DFT results

Q: What does DFT-PBEsol give for RuPtNi2Ge4 (space group Pm)?
A: The unit cell volume (Z = 1) is 115.6 Å³.

Task: estimate the vdW-DF-C09 result for ZnNiSb2 (space group P-3m1).
Answer: unit cell volume (Z = 1) 78.80 Å³ and volume per atom 19.70 Å³